Simulation summary

formula, space group, system, functional, remark, electron effective mass [m₀]
Zr₃Si₄C₇, #160, -, GGA-PBEsol, doubtful, 0.52
CsMg₂Cd₂P₃, #166, -, SCAN+rVV10, -, 0.33
Cs₂ScI₅, #123, -, LAK, doubtful, 2.71
UB4O8, C2/c, -, r2SCAN+U, -, 9.20
K₃Ba₂AmO₆, #12, -, r²SCAN, -, 5.90
LiBaSbS₃, #55, -, r2SCAN+rVV10, -, 0.50
Li₄InTcO₆, #5, -, r²SCAN, -, 5.40
Cs3CeAc2Te6, C2/m, -, r2SCAN+rVV10, -, 32.00
CaPbBr₄, #10, -, r2SCAN+rVV10, -, 0.77
silver thioarsenate, #31, "+2% biaxial strain in the (100) plane, other dimensions held", HSE, -, 0.21
C₈H₅F₃N₂O, #2, -, r2SCAN+rVV10, -, 7.80
cobalt phosphoselenide, #29, -, r²SCAN, -, 1.60
K₂AcSbTe₄, #10, -, BLYP, -, 0.24
C₂H₈ClN, #12, -, HSE06+D3, -, 0.98
CdMgO2, P63/mmc, -, HSE, -, 0.21
2H-copper aluminum oxide, #194, +1% biaxial strain in the (10-10) plane, HSE, -, 0.65